DFT results

Compound  Space group  observed  Functional  Remark  Formation energy from the elements [eV per atom]
Mg4PoSe3  Pmn21, no. 31  -  r²SCAN+rVV10  -  -1.26
Rb2MgThSe4  P2/m, no. 10  -  r²SCAN+rVV10  -  -1.70
K6Pb2O5  P-1  -  r2SCAN  -  -1.39
CuAlTe2  I-42d  -  r2SCAN  -  -0.43
Na2BiAtO6  P21/c, no. 14  -  r2SCAN  -  -1.07
ordered Zr0.25Ti0.75  Pmmn, no. 59  -  r2SCAN  -  0.05
Li3Co(CO3)(PO4)  P21/m, no. 11  -  r²SCAN+U  -  -2.17
Cr5Ge3  I4/mcm, no. 140  -  r²SCANh  -  -0.04
Ba2HgO2Br2  C2/m, no. 12  -  r²SCAN+rVV10  -  -2.22
TaAl5  P6322, no. 182  -  r2SCAN  -  -0.18
HgSb4S8  C2/c, no. 15  -  PBEsol  -  -0.27
KNa2VO4  I-42m, no. 121  -  r2SCAN  -  -2.36
La6Ni4N6SbP3  Amm2, no. 38  -  r²SCAN+rVV10  doubtful: it includes the strain energy of another functional's geometry  -1.29
ordered In0.5Ga0.5As0.25P0.5Sb0.25  P2, no. 3  -  r²SCAN+rVV10  doubtful: it includes the strain energy of another functional's geometry  -0.29
ScMgPd2Al4  Amm2, no. 38  -  r2SCAN  -  -0.67
L10 MnAl  -  MnAl (phase not stated): formation enthalpy -43.4 kJ/mol  r2SCAN  -  -0.32